Q: What does r²SCAN give for monoclinic NaLi6IrO6 [No. 12]?
A: The Weiss constant θ is 15 K.

Q: What does r²SCAN give for monoclinic MnZrSe3 [No. 12]?
A: The ΔE to next VB (same spin) is 0.45 eV.

Q: What does r²SCAN give for trigonal Ba3Sr8Ca [No. 162]?
A: The bulk elastic modulus is 11 GPa.

Q: What does r²SCAN give for Ba3Hf2O5S2 [I4/mmm] (at 300 K)?
A: The median mean free path of heat carriers is 19 nm, the median group velocity vg of the heat carriers is 2.3 km/s and the thermal-conductivity-weighted median phonon lifetime is 7.7 ps.

Q: What does r2SCAN+U give for Ag3MnO4 [C2/m]?
A: The magnetic moment per atom is 0.28 μ_B/atom.

Q: What does HSEsol give for Mg7CdGa16Te16Se16 [C2]?
A: The volume per atom is 28.2 A^3/atom.

Q: What does r2SCAN+rVV10 give for Li2Sn(OH)6·2H2O [P21/c] (at 300 K)?
A: The κ_lat (a axis) is 7.7 W/m-K and the κL,c is 7.1 W/m-K.

Task: estimate the r²SCAN result for YSc5Ir6 [Cmmm].
Answer: volume per atom 17.1 A^3/atom

Task: estimate the r2SCAN+rVV10 result for hexagonal Pt2PTe2 [No. 194].
Answer: CIELAB lightness L* 81, CIELAB a* (+ red, − green) 0.00, CIELAB b* (+ yellow, − blue) 3 and CIELAB chroma C* 3

Q: What does HSE06 with spin–orbit coupling give for CuAu-I-type Ga2SbAs?
A: The Seebeck coefficient at zero doping and 300 K with 1/τ(E) ∝ DOS(E) is -774 uV/K, the Seebeck coefficient at zero doping and 600 K with 1/τ(E) ∝ DOS(E) is -390 uV/K and the Seebeck coefficient at zero doping and 900 K with 1/τ(E) ∝ DOS(E) is -262 uV/K.

Q: What does HSE06 give for RbIn2AcCl6 [R3]?
A: The calculated electronic band gap is 4.15 eV.

Task: estimate the PBEsol result for cubic copper(I) tetracyanoborate (CuBC4N4) [No. 215] (-3% uniaxial strain along [001]).
Answer: εs 3.4

Q: What does HSE06 give for nitrogen replacing phosphorus (N_P) in monoclinic Ag3P11 [No. 8] (site 2a at 0.81 0 0.04)?
A: The transition level ε(0/2-) measured from the VBM is 1.44 eV and the transition level ε(0/2-) measured down from the CBM is 0.00 eV.

Task: estimate the r2SCAN+U result for rhombohedral LiMn3(HSeO3)6(SeO3)2 [No. 148] (at 300 K).
Answer: κ_lat (a axis) 1.4 W/m-K and lattice contribution to the b-axis thermal conductivity 1.4 W/m-K

Task: estimate the HSE06 result for orthorhombic CsNaHfSe3 [No. 63].
Answer: calculated electronic band gap 2.45 eV

Task: estimate the r²SCAN result for trigonal ScMg2Rh3 [No. 164].
Answer: phonon energy at 50% accumulation of the 77 K electrical resistivity 15 meV

Q: What does r²SCAN give for a tetragonal Cr3Al4(101) slab [No. 139] (Al-terminated, with Cr and Al beneath)?
A: The local magnetic moment of the topmost Cr atoms is 3.49 μ_B.

Task: estimate the r2SCAN with HSE06 band edges result for antimony replacing selenium (Sb_Se) in orthorhombic sodium triselenide (Na2Se3) [No. 62] (site 4c at 0.38 0.25 0.2).
Answer: no-phonon line energy for hole trapping by the defect in charge state -1 1.21 eV, Franck–Condon relaxation energy on hole trapping by the -1 charge state 0.30 eV, average phonon energy for hole capture in charge state -1 20 meV, S (Huang–Rhys, lower bound) for h⁺ capture at q = -1 15.1, classical barrier ΔEb for non-radiative hole capture in the -1 charge state 0.69 eV and emission peak energy for radiative hole capture in charge state -1 0.91 eV

Task: estimate the r2SCAN with HSE06 band edges result for interstitial La in LaCuS2 [P21/c].
Answer: no-phonon line energy for hole trapping by the defect in charge state +2 1.42 eV, Franck–Condon relaxation energy on hole trapping by the +2 charge state 0.11 eV, emission peak energy for radiative hole capture in charge state +2 1.31 eV and 300 K emission peak width (FWHM) for capture of a VBM hole by the +2 charge state 0.18 eV

Task: estimate the r²SCAN result for orthorhombic CsSr2Cl5 [No. 71].
Answer: r²SCAN bandgap excluding SOC 5.34 eV

Task: estimate the r2SCAN+rVV10 result for monoclinic PtInTe4 [No. 12].
Answer: heat of formation -0.32 eV atom⁻¹

Task: estimate the HSE06+D3 result for rhombohedral TiGe2N4 [No. 166].
Answer: volume per atom 10.9 A^3/atom

Task: estimate the r2SCAN+rVV10 result for Pm-3m TiRu(100) on P-3m1 CaMg2Bi2(10-11).
Answer: shortest interfacial contact distance 2.53 Å and interface dipole 0.794 eV

Q: What does r²SCAN give for a ScSi/BAs(001) Schottky contact?
A: The interfacial energy per unit area (γ_int) is 0.46 J m-2.

Q: What does r²SCAN give for monoclinic La5B2N6 [No. 12]?
A: The Drude plasma energy is 1.9 eV, the root-mean-square Fermi velocity is 0.49 ×10⁶ m/s, the electron–phonon coupling-weighted log-average phonon energy ħω_log is 29 meV, the α²F(ω)/ω-weighted RMS phonon energy is 48 meV, the λ⟨ω²⟩ is 540 meV² and the phonon energy at 50% of the integrated e-ph coupling strength λ is 29 meV.

Q: What does r2SCAN+rVV10 give for Hf2TeS6 [C2/m] (remark: without LO-TO splitting)?
A: The highest Γ-point phonon frequency is 328 1/cm.

Q: What does r2SCAN with HSE06 band edges give for phosphorus replacing silicon (P_Si) in monoclinic SrSiN2 [No. 14] (in the growth that favours it most) (remark: further charges may be stable)?
A: The formation energy with the Fermi level at midgap is 0.33 eV.

Task: estimate the r²SCAN result for hexagonal Zr5Sb3P [No. 193].
Answer: bulk elastic modulus 118 GPa

Q: What does r²SCAN give for V2SnC MAX phase?
A: The bulk elastic modulus is 138 GPa.

Q: What does PBE give for hexagonal Sc5Ge3 [No. 193]?
A: The a is 7.967 Å and the length of lattice vector c is 5.905 Å.
Experimentally, Sc5Ge3 (P63/mcm) has a = 7.94, c = 5.88 Å (hexagonal).

Q: What does r2SCAN+U shifted to the HSE06 gap give for monoclinic TaVO4 [No. 12]?
A: The refractive index in the long-wavelength limit is 2.04, the electronic part of the relative permittivity (εel) is 4.18, the n at 589 nm is 2.10, the birefringence Δn at long wavelengths is 0.116, the double refraction for 589 nm light is 0.135 and the νd is 23.

Q: What does r²SCAN give for trigonal Ti3FeCo2 [No. 164]?
A: The ρλ along the worst axis is 14.4 ×10⁻¹⁶ Ω m² and the degree of spin polarization of the current is 50 %.